Task: estimate the r2SCAN with HSE06 band edges result for the point defect H_i in Ca9CdO10 (space group C2/m) (optimal growth conditions for forming the defect).
Answer: defect formation energy of the +1 charge state for EF at the valence band edge -1.21 eV, defect formation energy of the 0 charge state for EF at the valence band edge 2.69 eV and defect formation energy of the -1 charge state for EF at the valence band edge 6.11 eV

Task: estimate the r2SCAN with HSE06 band edges result for F on O's site in Sr2DyNbO6 (space group P21/c) (site 4e at 0.18 0.02 0.27, in the growth that favours it most) (remark: further charges may be stable).
Answer: defect formation energy of the +1 charge state for EF at the valence band edge -3.30 eV and defect formation energy of the 0 charge state for EF at the valence band edge 0.92 eV

Task: estimate the r2SCAN with HSE06 band edges result for O on S's site in LaCuOS (space group P4/nmm) (in the growth that favours it most).
Answer: defect formation energy of the 0 charge state for EF at the valence band edge 1.69 eV, defect formation energy of the -1 charge state for EF at the valence band edge 3.65 eV and defect formation energy of the -2 charge state for EF at the valence band edge 5.38 eV

Task: estimate the r2SCAN with HSE06 band edges result for the point defect Cl_O in tetragonal Mg2TiO4 (defect on 8d at 0.03, 0.26, 0.75, under the growth conditions where it forms most easily) (remark: further charges may be stable).
Answer: defect formation energy of the +1 charge state for EF at the valence band edge -2.72 eV and defect formation energy of the 0 charge state for EF at the valence band edge 1.25 eV

Q: What does r2SCAN+rVV10 with HSE06 band edges give for Pr on Sc's site in Sc2TeS2 (space group Immm) (in the growth that favours it most)?
A: The defect formation energy of the 0 charge state for EF at the valence band edge is 0.99 eV.

Task: estimate the r2SCAN+rVV10 with HSE06 band edges result for the point defect V_Se in La3YSe6 (space group P21/c) (4e site at (0.26, 0.68, 0.08), most favorable growth conditions for the defect).
Answer: defect formation energy of the +2 charge state for EF at the valence band edge -1.35 eV, defect formation energy of the +1 charge state for EF at the valence band edge 0.30 eV, defect formation energy of the 0 charge state for EF at the valence band edge 2.42 eV, defect formation energy of the -1 charge state for EF at the valence band edge 4.74 eV and defect formation energy of the -2 charge state for EF at the valence band edge 7.70 eV

Task: estimate the r2SCAN with HSE06 band edges result for the point defect N_O in BaAlNbO5 (space group C2/c) (4e site at (0, 0.06, 0.25), most favorable growth conditions for the defect).
Answer: defect formation energy of the +3 charge state for EF at the valence band edge -3.35 eV, defect formation energy of the +2 charge state for EF at the valence band edge -1.80 eV, defect formation energy of the 0 charge state for EF at the valence band edge 2.82 eV and defect formation energy of the -1 charge state for EF at the valence band edge 4.46 eV

Q: What does r2SCAN+rVV10 with HSE06 band edges give for As vacancy in K3BAs2 (space group C2/c) (in the growth that favours it most) (remark: further charges may be stable)?
A: The defect formation energy of the +1 charge state for EF at the valence band edge is 1.05 eV.

Q: What does r2SCAN with HSE06 band edges give for the point defect H_i in Sr2Ti3O8 (space group C2/m) (optimal growth conditions for forming the defect)?
A: The defect formation energy of the +1 charge state for EF at the valence band edge is -2.25 eV and the defect formation energy of the -1 charge state for EF at the valence band edge is 5.54 eV.

Task: estimate the r2SCAN+rVV10 with HSE06 band edges result for the point defect Al_i in InP (optimal growth conditions for forming the defect).
Answer: defect formation energy of the +3 charge state for EF at the valence band edge 0.51 eV, defect formation energy of the +2 charge state for EF at the valence band edge 1.22 eV, defect formation energy of the +1 charge state for EF at the valence band edge 2.32 eV and defect formation energy of the 0 charge state for EF at the valence band edge 3.73 eV

Q: What does r2SCAN+rVV10 with HSE06 band edges give for Fe on Zn's site in Zn3BeTe4 (space group I-42m) (site 2a at 0 0 0, in the growth that favours it most)?
A: The defect formation energy of the +1 charge state for EF at the valence band edge is 0.15 eV, the defect formation energy of the 0 charge state for EF at the valence band edge is 0.41 eV, the defect formation energy of the -1 charge state for EF at the valence band edge is 1.96 eV and the defect formation energy of the -2 charge state for EF at the valence band edge is 5.30 eV.

Task: estimate the r2SCAN with HSE06 band edges result for the point defect Ru_Al in sapphire (Al2O3) (optimal growth conditions for forming the defect) (remark: further charges may be stable).
Answer: defect formation energy of the +2 charge state for EF at the valence band edge -3.17 eV, defect formation energy of the 0 charge state for EF at the valence band edge 1.68 eV, defect formation energy of the -1 charge state for EF at the valence band edge 6.28 eV, defect formation energy of the -2 charge state for EF at the valence band edge 14.42 eV and defect formation energy of the -3 charge state for EF at the valence band edge 22.42 eV

Q: What does r2SCAN with HSE06 band edges give for the point defect H_i in skutterudite Co2Ge3S3 (space group R-3) (optimal growth conditions for forming the defect)?
A: The defect formation energy of the +1 charge state for EF at the valence band edge is 1.13 eV and the defect formation energy of the -1 charge state for EF at the valence band edge is 1.61 eV.

Task: estimate the r2SCAN with HSE06 band edges result for the point defect Al_Zn in ZnSe (optimal growth conditions for forming the defect).
Answer: defect formation energy of the +1 charge state for EF at the valence band edge -1.52 eV and defect formation energy of the 0 charge state for EF at the valence band edge 0.87 eV

Task: estimate the r2SCAN+rVV10 with HSE06 band edges result for the point defect H_i in SbPO4 (space group P21/m) (optimal growth conditions for forming the defect).
Answer: defect formation energy of the +1 charge state for EF at the valence band edge -1.34 eV, defect formation energy of the 0 charge state for EF at the valence band edge 2.92 eV and defect formation energy of the -1 charge state for EF at the valence band edge 5.28 eV

Task: estimate the r2SCAN+rVV10 with HSE06 band edges result for the point defect S_As in Ba2Sr3As4 (space group P21/c) (4e site at (0.4, 0.53, 0.68), most favorable growth conditions for the defect) (remark: further charges may be stable).
Answer: defect formation energy of the +1 charge state for EF at the valence band edge -0.29 eV

Task: estimate the r2SCAN with HSE06 band edges result for the point defect Cl_O in Bi3Ga5O12 (space group Ia-3d) (optimal growth conditions for forming the defect).
Answer: defect formation energy of the -1 charge state for EF at the valence band edge 7.44 eV

Q: What does r2SCAN with HSE06 band edges give for Mg on Sb's site in Sb2(SO4)3 (space group P21/c) (site 4e at 0.35 0.06 0.78, in the growth that favours it most) (remark: further charges may be stable)?
A: The defect formation energy of the 0 charge state for EF at the valence band edge is 1.24 eV and the defect formation energy of the -1 charge state for EF at the valence band edge is 2.75 eV.

Q: What does r2SCAN with HSE06 band edges give for F on O's site in Tb3ONSe2 (space group C2/m) (in the growth that favours it most) (remark: further charges may be stable)?
A: The defect formation energy of the +1 charge state for EF at the valence band edge is -2.39 eV.

Q: What does r2SCAN with HSE06 band edges give for P on Se's site in RuAsSe (space group P21) (site 2a at 0.16 0.37 0.57, in the growth that favours it most)?
A: The defect formation energy of the 0 charge state for EF at the valence band edge is 1.21 eV and the defect formation energy of the -1 charge state for EF at the valence band edge is 1.23 eV.

Q: What does r2SCAN with HSE06 band edges give for the point defect Cl_O in AlAsO4 (space group P3121) (Wyckoff 6c, x = 0.12, y = 0.71, z = 0.79, in the chemical potential limit that most favors the defect)?
A: The defect formation energy of the +1 charge state for EF at the valence band edge is -1.41 eV, the defect formation energy of the 0 charge state for EF at the valence band edge is 2.96 eV and the defect formation energy of the -1 charge state for EF at the valence band edge is 6.99 eV.

Q: What does r2SCAN+rVV10 with HSE06 band edges give for the point defect Zn_Ag in AgZnInSe3 (space group Cm) (optimal growth conditions for forming the defect)?
A: The defect formation energy of the +1 charge state for EF at the valence band edge is -0.26 eV and the defect formation energy of the 0 charge state for EF at the valence band edge is 0.68 eV.

Task: estimate the r2SCAN with HSE06 band edges result for the point defect La_Sr in Ba2SrSeO6 (space group Fm-3m) (optimal growth conditions for forming the defect).
Answer: defect formation energy of the +1 charge state for EF at the valence band edge -1.69 eV

Task: estimate the r2SCAN with HSE06 band edges result for interstitial Sr in Ba3Sr4O7 (space group Immm) (in the growth that favours it most) (remark: further charges may be stable).
Answer: defect formation energy of the 0 charge state for EF at the valence band edge 6.01 eV

Q: What does r2SCAN with HSE06 band edges give for the point defect S_Se in GeIrSe (space group P21) (2a site, fractional coordinates 0.34, 0.26, 0.94, growth limit where the defect forms most readily)?
A: The defect formation energy of the 0 charge state for EF at the valence band edge is -0.03 eV.

Q: What does r2SCAN with HSE06 band edges give for Si vacancy in Rb2Li2SiO4 (space group P-1) (in the growth that favours it most) (remark: further charges may be stable)?
A: The defect formation energy of the -4 charge state for EF at the valence band edge is 18.22 eV.

Task: estimate the r2SCAN with HSE06 band edges result for the point defect Al_Zn in Zn2Si2As3P (space group C2) (optimal growth conditions for forming the defect).
Answer: defect formation energy of the +1 charge state for EF at the valence band edge -0.45 eV, defect formation energy of the 0 charge state for EF at the valence band edge 1.31 eV and defect formation energy of the -1 charge state for EF at the valence band edge 3.33 eV

Q: What does r2SCAN with HSE06 band edges give for As vacancy in CoAs2 (space group P21/c) (site 4e at 0.16 0.13 0.83, in the growth that favours it most) (remark: further charges may be stable)?
A: The defect formation energy of the 0 charge state for EF at the valence band edge is 2.54 eV, the defect formation energy of the -1 charge state for EF at the valence band edge is 2.54 eV and the defect formation energy of the -2 charge state for EF at the valence band edge is 2.98 eV.

Task: estimate the r2SCAN with HSE06 band edges result for the point defect V_C in LiB13C2 (space group Imma) (optimal growth conditions for forming the defect).
Answer: defect formation energy of the -1 charge state for EF at the valence band edge 3.33 eV and defect formation energy of the -2 charge state for EF at the valence band edge 5.31 eV

Q: What does r2SCAN with HSE06 band edges give for the point defect Sm_Ca in post-titanite CaGe2O5 (optimal growth conditions for forming the defect)?
A: The defect formation energy of the +1 charge state for EF at the valence band edge is -3.57 eV and the defect formation energy of the 0 charge state for EF at the valence band edge is 1.26 eV.

Task: estimate the r2SCAN with HSE06 band edges result for the point defect Cl_O in ordered Ga1.5Al0.5O3 (space group R-3) (18f site at (0.01, 0.7, 0.12), most favorable growth conditions for the defect).
Answer: defect formation energy of the 0 charge state for EF at the valence band edge 4.74 eV

Task: estimate the r2SCAN with HSE06 band edges result for the point defect Sc_Mg in MgAl2TiO6 (space group R3) (optimal growth conditions for forming the defect) (remark: further charges may be stable).
Answer: defect formation energy of the +1 charge state for EF at the valence band edge -3.52 eV